Calculated properties

1. RhCoCa3O6 (No. 15): r²SCAN+U unit cell volume (Z = 4) 522.3 Å³
2. Zr4CP3 (No. 221): r2SCAN cell volume V 137.8 Å³, number of atoms in the cell 8
3. ZnS (No. 186): Stillinger-Weber (force field) cell volume 553.0 Å³, number of formula units Z 14, volume per atom 19.75 Å³
4. ZnAl2TaS6 (R-3m): r²SCAN+rVV10 unit cell volume (hexagonal axes, 30 atoms) 594.6 Å³
5. MgCd4Te5 (No. 44): PBEsol cell volume 680.0 Å³, number of formula units Z 2, volume per atom 34.00 Å³
6. Ag5PS4Cl2 (No. 38): r2SCAN cell volume V (24 atoms) 517.0 Å³, volume per atom 21.54 Å³
7. Cu2FeAlO4 (P-3m1): PBEsol cell volume V 78.47 Å³, number of atoms in the cell 8
8. ordered Sc0.8In0.2N (No. 12): r²SCAN+D3(BJ) cell volume (20 atoms) 229.9 Å³, volume per atom 11.50 Å³